FeCoLi3O5 in C2; r²SCAN+U (remark: the magnetic order is undecided); magnetic moment per formula unit: 4.0 μB
LiFeO4 in P42/n; r²SCAN+U; magnetic moment per formula unit: 0.00 μB
Mn3Cu2Te4 in Pna21; DFT (r2SCAN); magnetic moment per formula unit: 0.00 μB
InLaS3 in Pnma; r²SCAN+rVV10; magnetic moment per formula unit: 0.00 μB
MnYSi in P4/nmm; DFT-PBEsol (remark: other calculations of this phase find no net moment); magnetic moment per formula unit: 1.85 μB
GaSc2P in Cmcm; DFT (r2SCAN); magnetic moment per formula unit: 0.00 μB
SrNpO2(SeO3)2 in P-1; DFT (r2SCAN); magnetic moment per formula unit: 0.00 μB
EuTl2Te2 in P-3m1; DFT (r2SCAN) (remark: the magnetic order is undecided); magnetic moment per formula unit: 7.0 μB
Ga2SrP2 in R-3m; DFT (r2SCAN); magnetic moment per formula unit: 0.00 μB
Zr2Ni2GaSb in P-4m2; r²SCAN+rVV10; magnetic moment per formula unit: 0.00 μB
Nb2MnO7 in C2/c; r²SCAN+U (remark: the magnetic order is undecided); magnetic moment per formula unit: 3.0 μB
Mn2BaNaO6 in P63/mmc; r²SCAN+U; magnetic moment per formula unit: 0.00 μB